Simulation summary

Crystal  Space group  Functional  Result
AlYO3  Pnma, No. 62  SCAN  volume of the unit cell (Z = 4) 202.6 Å³
B1-MoN  -  PBE+SOC  volume of the unit cell 81.53 Å³; number of formula units Z 4; volume per atom 10.19 Å³
VCsAs2S7  C2, No. 5  hybrid DFT (HSE06)  volume of the unit cell (22 atoms) 630.6 Å³
W6Co5Al2  C2/m  DFT (r2SCAN)  volume of the unit cell (26 atoms) 340.6 Å³; volume per atom 13.10 Å³
BiPdAcTe  P4/nmm, No. 129  DFT (PBE)  volume of the unit cell (Z = 2) 229.2 Å³
Cd4SnSe2Te3  R3m, No. 160  DFT (PBEsol)  volume of the unit cell (hexagonal axes, Z = 3) 770.5 Å³; volume per atom 25.68 Å³
RbKS  F-43m  PET-MAD-S 1.6 (machine-learned potential)  volume of the unit cell (12 atoms) 436.4 Å³; volume per atom 36.37 Å³
ZrHf2S5Se  Cm, No. 8  rVV10  volume of the unit cell 421.1 Å³; number of atoms in the cell 18; volume per atom 23.39 Å³
PdAuSb2  P-3m1  r2SCAN+SOC  volume of the unit cell (4 atoms) 88.47 Å³
AlHf2  P6_3/mmc, No. 194  DFT (r2SCAN)  volume of the unit cell 118.4 Å³; number of formula units Z 2
MoNbTi  Pmn2_1, No. 31  DFT (r2SCAN)  volume of the unit cell (Z = 2) 100.4 Å³; volume per atom 16.73 Å³
Ge7S5Se2  C2/m, No. 12  MACE-MPA-0 (machine-learned potential)  volume of the unit cell (28 atoms) 587.9 Å³